{"formula": "monoclinic Na3Mn2SbO6", "sg": "C2/m", "xc": "r2SCAN+U shifted to the HSE06 gap", "calculated onset above band gap [eV]": 1.16, "onset of direct absorption at 10 per μm [eV]": 5.42, "direct absorption at 589 nm [per μm]": 0.00, "efficiency of an ideal solar cell 0.5 μm thick by direct absorption [%]": 1.6}
{"formula": "Pd2SnTe", "sg": "P-6m2", "case": "(0001) surface", "xc": "r2SCAN+rVV10", "surface energy [J/m2]": 1.00}
{"formula": "monoclinic AcGaSe2", "sg": "P21/m", "xc": "r2SCAN+rVV10 shifted to the HSE06 gap", "calculated onset above band gap [eV]": 0.28, "onset of direct absorption at 10 per μm [eV]": 2.72, "direct absorption at 589 nm [per μm]": 0.00, "efficiency of an ideal solar cell 0.5 μm thick by direct absorption [%]": 10.0}
{"formula": "tetragonal CaPtGa5", "sg": "P4/mmm", "xc": "DFT-r2SCAN", "states at Fermi level with spin-orbit coupling [per eV per atom]": 0.27}
{"formula": "rhombohedral AuInS2", "sg": "R-3m", "xc": "DFT-r2SCAN", "bulk over shear modulus": 4.37, "longitudinal sound speed [km/s]": 3.70, "transverse sound speed [km/s]": 1.55, "mean sound speed [km/s]": 1.75, "Debye temperature [K]": 181, "minimum lattice thermal conductivity [W/(m K)]": 0.46}
{"formula": "trigonal Sm2O2(CN2)", "sg": "P-3m1", "case": "Sm_i", "xc": "DFT-HSE06", "remark": "further charges may be stable; 4f levels left out", "transition level above valence band (0/-1) [eV]": 4.16, "transition level below conduction band (0/-1) [eV]": 0.89, "transition level above valence band (-1/-3) [eV]": 4.51, "transition level below conduction band (-1/-3) [eV]": 0.54}
{"formula": "hexagonal Nb4AlC2P", "sg": "P-6m2", "xc": "DFT-PBEsol", "phonon-limited resistivity at 300 K [μΩ cm]": 21.1}
{"formula": "monoclinic KLaPdO3", "sg": "C2/m", "case": "p-type transport", "xc": "HSE06 + SOC", "Seebeck coefficient at 900 K (doping 1e+18 per cm³) [μV/K]": 823, "Seebeck coefficient at 900 K (doping 1e+19 per cm³) [μV/K]": 625, "Seebeck coefficient at 900 K (doping 1e+20 per cm³) [μV/K]": 426, "Seebeck coefficient at 900 K (doping 1e+21 per cm³) [μV/K]": 225}